RhCu (P-6m2)
functional: r2SCAN
remark: another spin order may be lower
total magnetic moment per formula unit: 0.70 μB

Au1 Pt2 (P-3m1)
functional: r2SCAN
total magnetic moment per formula unit: 0.00 μB